Simulation summary

At the PBEsol+DMFT level, NbAu (No. 123) shows a largest long-lived d-shell local moment in the paramagnetic state of 0.161 μ_B, a maximum instantaneous local moment of a d shell of 1.762 μ_B and an effective mass enhancement of 1.137.